Simulation summary

According to r2SCAN + SOC, ErS2 (P4/nmm) (remark: The undoped crystal's own electrons and holes change the coefficient by 10 μV/K or more up to 10²⁰ per cm³ at 300 K, up to 10²¹ at 600 K and up to 10²¹ at 900 K, and the second set's often at heavier doping and lower temperature too. Those values hang on the overlap, and on giving electrons and holes the same relaxation time. r2SCAN can close a real gap) has an undoped electrical conductivity over relaxation time at 300 K of 630 ×10¹⁸ per Ω m s, an undoped electrical conductivity over relaxation time at 600 K of 630 ×10¹⁸ per Ω m s and an undoped electrical conductivity over relaxation time at 900 K of 630 ×10¹⁸ per Ω m s.

According to r2SCAN+rVV10, SrAl₂SiS₆ (C2/c) has a ratio of bulk modulus to shear modulus of 2.83, a longitudinal wave velocity of 4.35 km/s, a transverse sound velocity of 2.13 km/s, an average sound speed v_avg of 2.39 km/s, a TD of 245 K and a κL,min of 0.57 W/mK.

According to r2SCAN, Hf₂Ni₂Sn (Cmmm) has a mean ε2 over 800–2500 nm (interband only, no Drude term) of 29.

At the r2SCAN level, CuAlO(AsO₄) (P2₁/c) shows a C11 of 141 GPa, a C12 of 51.6 GPa, a C13 of 54.0 GPa, a C22 of 138 GPa, a C23 of 35.2 GPa and a C33 of 107 GPa.

According to HSE06 + SOC, Sc₂GeTe₄ (C2/m) has an undoped Seebeck coefficient along the best-conducting direction at 300 K of -167 μV/K, an undoped Seebeck coefficient along the best-conducting direction at 600 K of 66 μV/K, an undoped Seebeck coefficient along the best-conducting direction at 900 K of 74 μV/K, an intrinsic thermopower along the second most conductive direction at 600 K of -178 μV/K and an intrinsic thermopower along the second most conductive direction at 900 K of -82 μV/K.

At the r2SCAN level, Cs2Pd3ScF12 (R-3m) shows a N(EF) of 0.014 per eV per atom.

At the r2SCAN level, Sc₃ReO (R3̄c) shows an a* minus b* in the CIE L*a*b* colour space of 9.2.

At the r2SCAN with HSE06's shift level, amorphous Ge₂₉Sb₃₄Te₃₇ (remark: a learned potential made the glass; this method failed a lab check: Tauc gap, between like materials) shows a computed optical band gap Eg from the Tauc plot of 0.341 eV.

At the r2SCAN+rVV10 level, V2SeS3 (C2/m) shows a net magnetic moment μ of 0.34 μB/atom.

At the r2SCAN level, Sc₄Cu₂ZnGa (R3̄m) shows an atomic volume of 17.8 Å³ per atom.

At the r2SCAN level, Ba₂NiPdO₅ (P1̄) shows a largest local moment of 0.72 Bohr magnetons, a magnetization of 0.00 T and an E(lowest non-FM order) − E(FM) of -5 meV per magnetic atom.

At the r2SCAN+rVV10 level, lithium hydroxide chloride (P4mm) shows an energy spacing of the two uppermost valence bands of 0.00 eV.

According to r2SCAN, Y₆Mg₂₃Ge (Fm3̄m) has a nearest-neighbour bond length d(Y–Ge) of 2.87 Å and a minimum Mg–Mg interatomic distance of 2.92 Å.

According to r2SCAN+U, Ca7Cu16NiO32 (P2) has a computed band-gap energy of 0.91 eV.

At the r2SCAN level, Sc₂MgAu₄Al (R3̄m) shows an atomic volume of 18.0 Å³ per atom.

At the r2SCAN+rVV10 level, Sn4TeS3 (Pmn21) shows an electron occupation of the 5s subshell per tin atom of 1.9, a DOS-weighted average of E − E_VBM over occupied Sn 5s states of -6.11 eV, an electron occupation of the 5p subshell per tin atom of 1.8, an electron occupation of the 5s subshell per tellurium atom of 1.8, a DOS-weighted average of E − E_VBM over occupied Te 5s states of -11.56 eV and an electron occupation of the 5p subshell per tellurium atom of 4.3.

At the r2SCAN level, ZrMnRh₂ (Fm3̄m) shows an atomic volume of 15.9 Å³ per atom.

According to r2SCAN, NbVAu (Fmm2) has a V quadrupolar coupling constant CQ (absolute value) of 2.03 MHz and a highest NQR transition frequency for V of 0.422 MHz.

According to PET-OMAD-S+D3(BJ) (machine-learned potential), Au2SnS2Te (Cmc21) (remark: doubtful: it relaxed to a cell whose proportions differ from the given one's by over 8%) has an atomic volume of 23.9 Å³ per atom.

At the r2SCAN+rVV10 level, K3AsBr6 (P21/c) shows an effective electron mass in the b direction of 1.1 m0, an effective electron mass at 14° to the a direction of 2.5 m0 and an electron m* at 14° relative to the a–b plane normal of 4.3 m0.

At the HSE06 level, Mo(110)/4H-SiC(0001) contact with H on an interstitial site at the interface (1.22 × 10¹⁴ atoms per square centimeter) (remark: a lone dopant may differ; an idealized interface; the same calculation in r2SCAN failed its lab check on Si and Ge) shows a change in n-type Schottky barrier height (doped − undoped) of 0.01 eV.

At the r2SCAN level, YCuSi₂ (Cmcm) shows an E_f of -0.61 eV per atom.

At the r2SCAN level, the Ag₅(PO₄)Se(0 0 1) surface (P4/nmm) (top layer Se, then 4 Ag) shows a surface energy of 0.35 J/m².

According to strained cells' levels (r2SCAN, without spin-orbit coupling), NaAlSbAs₃ (Pnma) (temperature: 600, bands: hse06, carriers: electrons, doping: 19) has a deformation potential Ξ of the conduction band of 2.4 eV.

At the r2SCAN level, TiNiRuZn (Pmmm) shows an optical absorption per unit volume of a small spherical particle in water between 400 and 700 nm of 9.4 μm²/μm³ and an optical absorption per unit volume of a small spherical particle in water between 700 and 1350 nm of 3.0 μm²/μm³.

At the r2SCAN level, a neutral oxygen monovacancy in orthorhombic barium orthosilicate shows a change in total cell magnetization due to one vacancy of 0.00 Bohr magnetons.

According to HSE06, a sulfur substitutional paired with a tellurium substitutional in silicon has a net spin moment at charge +2 of 0 Bohr magnetons, a net spin moment at charge +1 of 1 Bohr magnetons and a net spin moment at charge 0 of 0 Bohr magnetons.

At the r2SCAN+rVV10 level, WOBr4 (I4) shows a C16 of 2.0 GPa.

According to r2SCAN+rVV10, Y₂NbS₅ (P1̄) has a volumetric mass density of 4.25 g/cm^3, a signed distance to the hull of all other phases (positive above) of 73 meV per atom, an E_coh per atom of 5.76 eV per atom and a density of states at the Fermi level of 0.19 per eV per atom.

At the r2SCAN level, recoil-free γ-ray resonance absorption by iridium-193 in Fe₂Co₂NiIrAl₂ (P4̄m2) shows an Ir IS vs. Ir metal of 0.54 mm/s.

According to r2SCAN, Nb₂Cr₃Fe (R3̄m) has a shear modulus of 79.0 GPa, a Young's modulus of 211 GPa, a negative ratio of transverse to axial strain of 0.34, a volumetric mass density of 8.00 g/cm^3, a K of 216 GPa and a universal elastic anisotropy index of 0.13.

According to HSE06, YTiN2 (R-3m) has a lowest zone-center optical phonon frequency (negative if imaginary) of 174.8 cm^-1.